Calculated properties

TaMoIr₂ in No. 65 | MS-B86bl | cell volume V (8 atoms) 120.8 Å³
Sr₂IrO₂S₂ in No. 139 | MACE-MPA-0 (machine-learned potential) | cell volume V (14 atoms) 259.6 Å³